crystal  symmetry  system  functional  remark  formation energy [eV per atom]  measured
In3BN3P  P3m1, #156  -  LDA  -  -0.23  -
Y3PtAl3Ge2  P-62m, #189  -  r2SCAN  -  -0.98  -
K2MnCl6 (potassium hexachloromanganate(IV))  Fm-3m, #225  -  r²SCAN+U  -  -1.62  -
C14H15ClCuN2O7  P-1, #2  -  r²SCAN+rVV10  -  -0.44  -
CaMg2Be6Al3N9  P63, #173  -  r2SCAN  -  -1.26  -
C10H12N2O8S2  P-1  -  r2SCAN  doubtful: it includes the strain energy of another functional's geometry  -0.47  -
Ca2YFe3O8  P4/mmm, #123  -  r2SCAN  -  -2.46  -
rutile osmium dioxide  -  -  HSEsol  -  -0.97  formation enthalpy = -70.4 kcal/mol (298 K)
Ga3Al2P4Sb  R3m, #160  -  r2SCAN  -  -0.49  -
Mg2Y3Zn  P-3m1, #164  -  SevenNet-l3i5 (machine-learned potential)  -  -0.18  -
Cd5STe4  I-4  -  SCAN  doubtful: it includes the strain energy of another functional's geometry  -0.54  -
SrCo3Si7  R-3c, #167  -  r2SCAN  -  -0.25  -
Cd3ZnSTe3  R3m, #160  -  AM05  doubtful: it includes the strain energy of another functional's geometry  -0.41  -
TlSrSeBr  R3m, #160  -  r²SCAN+rVV10  -  -1.65  -
Mn2SBr2  R3m  -  r²SCAN+rVV10  -  -1.16  -
Cu2ZnSiS4 (copper zinc silicon sulfide)  Cmcm, #63  -  r2SCAN  -  -0.62  -
Ca16Hf15TeO48  P1  -  r2SCAN  -  -3.54  -
TbFe4Si2  Pnnm  -  r2SCAN  -  -0.39  -
Ni9PdSn2  P4/mmm, #123  -  MACE-MPA-0 (machine-learned potential)  -  -0.10  -
ZrV3C4  Pmm2, #25  -  PBEsol  -  0.05  -
ordered Rb0.2K0.8Cl  C2/m, #12  -  r²SCAN+rVV10  -  -2.28  -
LiTcO2F4  P-421m, #113  -  r²SCAN+rVV10  -  -2.27  -
Ti3Si  Pm-3n, #223  -  RPA@r²SCAN  doubtful: it includes the strain energy of another functional's geometry  -0.37  -
Hf3S4Te2  C2/m, #12  -  r2SCAN  doubtful: it includes the strain energy of another functional's geometry  -1.52  -
Y2CuGa12  P4/nbm, #125  -  r2SCAN  -  -0.34  -
MgZnGa2O5  Pna21, #33  no spin  r²SCAN+U  -  -2.19  -
Sr3TaAs3O  Pnma  -  r²SCAN+rVV10  -  -1.69  -
Zn2Sr  Fd-3m, #227  -  SCAN  doubtful: it includes the strain energy of another functional's geometry  -0.18  -
orthorhombic GeS  Pnma  -  r²SCAN+rVV10  -  -0.33  formation enthalpy = -69 kJ/mol (orthorhombic)
La4Ni8CuAgSb6  I-42m, #121  -  SevenNet-0 (machine-learned potential)  -  -0.62  -
YZr2Zn3  P4/mmm  -  r2SCAN  -  -0.32  -
C24H22CuN4O4  P-1, #2  -  r²SCAN+rVV10  -  -0.14  -